First-principles data

r²SCAN+U predicts that EuPd2As2 in I4/mmm has a mean spins with what they induce (Eu) of 7.01 μB.
r2SCAN gives MgCo2Ge in Fm-3m (remark: The state that began with all its spins parallel has moments of quite other sizes, and lies 49 meV per spin above this order in r2SCAN, which is far less than in the model. So its spins don't follow the model, and none of these values can be relied on) a mean spins with what they induce (Co) of 0.65 μB.
r2SCAN gives CuNiPdSe₄ in Imma a mean spins with what they induce (Ni) of 0.94 μB.
r2SCAN predicts that Sr2NiN2 in I4/mmm has a mean spins with what they induce (Ni) of 1.88 μB.